DFT results

* C8H24In2N2 [P2_1/c]: r2SCAN+D3(BJ) (remark: doubtful: two programs disagree under rVV10) volume of the conventional unit cell (72 atoms) 685.8 Å³
* Tl2Te5 (thallium telluride) [I4/m]: PBE volume of the conventional unit cell (Z = 2) 526.0 Å³, volume per atom 37.57 Å³
* Ti4MoNi3 intermetallic [P4/mmm]: r2SCAN volume of the conventional unit cell (Z = 1) 111.4 Å³, volume per atom 13.92 Å³
* Hf2GeSi3N8 [Pm]: PET-MAD-S 1.6+D3(BJ) (machine-learned potential) volume of the conventional unit cell 172.0 Å³, number of formula units Z 1
* CuTa2Se5 [Cmcm]: r2SCAN+rVV10 volume of the conventional unit cell (Z = 4) 721.9 Å³
* Ni2GeSi [Pmn2_1]: PET-OMat-S (machine-learned potential) volume of the conventional unit cell 102.9 Å³, number of atoms in the cell 8
* RbKO6 [C2/m]: HSE06 volume of the conventional unit cell 286.3 Å³, number of formula units Z 2
* NaCaLaCl6 (sodium calcium lanthanum chloride) [P312]: AM05 volume of the conventional unit cell 253.9 Å³, number of atoms in the cell 9
* lanthanum silver oxysulfide [P4/nmm]: r2SCAN volume of the conventional unit cell (Z = 2) 150.2 Å³
* Ba4EuAl2Si7 [C2/m]: PBE+U volume of the conventional unit cell (56 atoms) 1522 Å³, volume per atom 27.18 Å³
* BaSr2TeS2 [Cc]: HSE12s volume of the conventional unit cell 784.2 Å³, number of formula units Z 4
* NiGa4 intermetallic [P3_121]: SevenNet-l3i5 (machine-learned potential) volume of the conventional unit cell (Z = 3) 246.1 Å³, volume per atom 16.41 Å³